According to r2SCAN+rVV10, Ag1 Ga1 Mg1 Se3 (Cm) has an incompressibility of 56 GPa.
According to r2SCAN, half-Heusler ZrPtPb has an incompressibility of 134 GPa.
At the r2SCAN level, Hf4 N5 Nb1 (P$\bar{6}$m2) shows an incompressibility of 285 GPa.
At the r2SCAN+rVV10 level, NiGeSb (Pbca) shows an incompressibility of 113 GPa.
According to PBEsol, Nb1 Ru1 Ta1 (I4mm) has an incompressibility of 243 GPa.
According to r2SCAN, ytterbium orthoaluminate (YbAlO$_3$) (Pnma) has an incompressibility of 217 GPa.
According to PBEsol, Ag1 I5 In4 (R$\bar{3}$m) has an incompressibility of 22 GPa.
According to r2SCAN, Co1 Se4 Zr2 (C2/m) has an incompressibility of 69 GPa.